DFT results

r2SCAN+rVV10 with HSE06 band edges predicts that I on Te's site in Bi2Te3 (C2/m) (site 4i at 0.43 0 0.14, in the growth that favours it most) has an energy of formation for net charge +1 with the electron chemical potential at the VBM of 0.31 eV, an energy of formation for net charge 0 with the electron chemical potential at the VBM of 0.85 eV and an energy of formation for net charge -1 with the electron chemical potential at the VBM of 1.85 eV. DFT-r2SCAN predicts that Ga$_{6}$InZn (P4/mmm, no. 123) has a shortest Ga–Ga bond length of 2.85 Å, a Zn–Ga nearest-neighbor distance of 2.85 Å and an In–Ga nearest-neighbor distance of 3.00 Å. DFT-r2SCAN predicts that Y4Pd3Ga16 (P4/mmm) has an EFG tensor eigenvalue V$_{zz}$ for Y of 3.15 ×10²¹ V/m² and an EFG asymmetry parameter η at the Y site of 0.35. DFT-r2SCAN gives Ga$_{2}$ZnCoCa (P4/mmm, no. 123) a worst-axis resistivity scaling figure of merit ρ$_{0}$ × λ of 29.0 ×10⁻¹⁶ Ω m² and a spin polarization of the current of 73 %. r2SCAN+rVV10 predicts that Mn2RhS6 (C2/m) has a Mn 3d orbital occupancy per atom of 5.3, a Mn 3d-band center vs. E$_{F}$ (occupied states) of -3.43 eV, a Rh 4d orbital occupancy per atom of 7.7, a Rh 4d-band center vs. E$_{F}$ (occupied states) of -2.77 eV, a S 3p orbital occupancy per atom of 4.5 and a S 3p-band center vs. E$_{F}$ (occupied states) of -3.16 eV. r2SCAN+rVV10 gives PaSr$_{2}$CsS$_{5}$ (Immm, no. 71) a m$_{e}$*[100] of 1.9 m0, an electron effective mass along [001] of 17 m0 and an electron mass parallel to the b-axis of 31 m0. DFT-HSE06 predicts that La2GeAt2 (R-3m) has a calculated bandgap energy of 0.67 eV. r2SCAN with HSE06 band edges gives a Mg atom occupying an In lattice site in chalcopyrite copper indium selenide (I-42d, no. 122) an ε(0/−) − E$_{v}$ of 0.03 eV and an E$_{c}$ − ε(0/−) of 0.72 eV. r2SCAN+rVV10 gives hafnium aluminum oxynitride glass (Hf$_{0.54}$Al$_{0.46}$O$_{0.708}$N$_{0.708}$) (remark: a learned potential made the glass; this method failed its lab check; its conductivities tend to be low) an AF thermal conductivity at 600 K of 0.972 W/(m·K). DFT-r2SCAN gives Np$_{2}$PdNaS$_{4}$ (Cmcm, no. 63) a Pd–S nearest-neighbor distance of 2.44 Å, a Np–S nearest-neighbor distance of 2.72 Å and a Na–S nearest-neighbor distance of 2.96 Å. DFT-r2SCAN gives GdCoRuGe2 (I-4m2) (remark: the magnetic order is undecided) a net spin moment of 1.45 μB per atom. r2SCAN with HSE06 band edges gives K at an interstitial site in diamond-cubic germanium (in the growth that favours it most) an energy of formation for net charge +1 with the electron chemical potential at the VBM of 3.61 eV and an energy of formation for net charge 0 with the electron chemical potential at the VBM of 4.37 eV.